First-principles data

Ba2SrTeO6 in R-3 | r2SCAN, harmonic, at constant volume | harmonic heat capacity at 298 K by r2SCAN 203 J/(mol K)
HfTaN2 in #57 | r2SCAN, harmonic, at constant volume | harmonic heat capacity at 298 K by r2SCAN 76.4 J/(mol K)
BaTi2O5 in #64 | r2SCAN, harmonic, at constant volume | harmonic heat capacity at 298 K by r2SCAN 154.4 J/(mol K)
Ca3MgTe4 in Cmmm | r2SCAN+rVV10, harmonic, at constant volume | harmonic heat capacity at 298 K by r2SCAN 192.8 J/(mol K)
RbTe2O6 in #12 | r2SCAN, harmonic, at constant volume | harmonic heat capacity at 298 K by r2SCAN 174.6 J/(mol K)
K4Ta2Se9 in P-1 | r2SCAN, harmonic, at constant volume | harmonic heat capacity at 298 K by r2SCAN 360 J/(mol K)
Ta2Ru4CuGe in P4/mmm, element: Ge | r2SCAN, harmonic, at constant volume | harmonic heat capacity at 298 K by r2SCAN 188.0 J/(mol K)
Y3InN2 in #194, element: In, at: M | r2SCAN, harmonic, at constant volume | harmonic heat capacity at 298 K by r2SCAN 132.0 J/(mol K)
TiSn9O20 in #12 | r2SCAN, harmonic, at constant volume | harmonic heat capacity at 298 K by r2SCAN 552 J/(mol K)
HfNb2Cu in #12 | r2SCAN, harmonic, at constant volume | harmonic heat capacity at 298 K by r2SCAN 96.0 J/(mol K)
In2SbAs in #122 | r2SCAN+rVV10, harmonic, at constant volume | harmonic heat capacity at 298 K by r2SCAN 95.6 J/(mol K)
NbV2C in Cmcm | r2SCAN, harmonic, at constant volume | harmonic heat capacity at 298 K by r2SCAN 80.8 J/(mol K)
AcNi2 in #227 | r2SCAN, harmonic, at constant volume | harmonic heat capacity at 298 K by r2SCAN 72.6 J/(mol K)
PbPtTe in #198 | r2SCAN+rVV10, harmonic, at constant volume | harmonic heat capacity at 298 K by r2SCAN 72.9 J/(mol K)
Ti3O4 in #62 | r2SCAN, harmonic, at constant volume | harmonic heat capacity at 298 K by r2SCAN 125.3 J/(mol K)
Nb2AlC MAX phase in #194 | r2SCAN, harmonic, at constant volume | harmonic heat capacity at 298 K by r2SCAN 80.4 J/(mol K) [observed: heat capacity 86 J/(mol K) (ceramic, 298 K)]